Calculated properties

Crystal  Symmetry  Method  Result
Ta8CN7  Pm  r2SCAN meta-GGA  cell volume V 208.3 Å³; number of atoms in the cell 16; volume per atom 13.02 Å³
Cs4ZrTe3Se  Pnma  r2SCAN meta-GGA  volume of the conventional unit cell (36 atoms) 1794 Å³